NH4SF3 (No. 2); r²SCAN+D4; cell volume V (Z = 2) 170.6 Å³
CsRb2InCl4 (P2/m); HSE06; unit cell volume 302.3 Å³; number of formula units Z 1
KTlBa2Br6 (No. 146); r2SCAN; unit cell volume (hexagonal axes) 1288 Å³; number of atoms in the cell 30
Li2Y2Ge2Mo9O24 (No. 160); r²SCAN+rVV10; volume of the conventional unit cell (hexagonal axes, 117 atoms) 1419 Å³
HfTaO4 (No. 166); SevenNet-l3i5 (machine-learned potential); volume of the unit cell (hexagonal axes, Z = 3) 192.5 Å³; volume per atom 10.69 Å³
Li2AlGaTe4 (No. 82); PET-OMAD-S (machine-learned potential); unit cell volume (16 atoms) 469.9 Å³; volume per atom 29.37 Å³
Ba5Ga5Cd (P-6m2); PBEsol; unit cell volume (Z = 1) 335.2 Å³; volume per atom 30.47 Å³
SrPdSb (P-6m2); LDA; unit-cell volume (Z = 1) 76.11 Å³
YPd2Pt (No. 63); r2SCAN; unit-cell volume (16 atoms) 278.1 Å³; volume per atom 17.38 Å³
C6H8N2O2 (P21/c); HSE06+D3(BJ); unit cell volume (Z = 2) 313.5 Å³
MnCo2H3 (No. 141); r2SCAN; unit cell volume (Z = 8) 320.6 Å³
HfVCo (Amm2); r2SCAN; unit cell volume 354.2 Å³; number of formula units Z 8; volume per atom 14.76 Å³
HgSe (R3m); PBEsol; unit cell volume (hexagonal axes) 519.5 Å³; number of formula units Z 9
lutetium tantalate (No. 31); r2SCAN; volume of the conventional unit cell (Z = 2) 253.0 Å³
CdPo (P42/mnm); r2SCAN; volume of the conventional unit cell (8 atoms) 324.4 Å³
lithium metaborate (No. 122); rev-vdW-DF2; cell volume 115.5 Å³; number of atoms in the cell 16
CaLa2CrO6 (No. 2); r²SCAN+U; conventional cell volume 131.6 Å³; number of atoms in the cell 10; volume per atom 13.16 Å³
RaIn2O4 (P21/m); r2SCAN; unit cell volume (Z = 2) 227.9 Å³
Nb3Pt5 (No. 123); r²SCAN+rVV10; unit cell volume 126.5 Å³; number of atoms in the cell 8; volume per atom 15.82 Å³
PtNiAl2 (No. 31); PBE; unit cell volume (8 atoms) 112.5 Å³; volume per atom 14.06 Å³
BaThSiO5 (No. 14); r2SCAN; unit-cell volume (Z = 4) 497.6 Å³; volume per atom 15.55 Å³
Li2RuSbO6 (R-3); r2SCAN; unit cell volume (hexagonal axes) 656.4 Å³; number of atoms in the cell 60; volume per atom 10.94 Å³
BaN3Br (No. 11); PBEsol; unit cell volume 199.2 Å³; number of formula units Z 2
WMo3S6Se2 (No. 44); PET-MAD-S 1.6+D3(BJ) (machine-learned potential); volume of the conventional unit cell (24 atoms) 445.0 Å³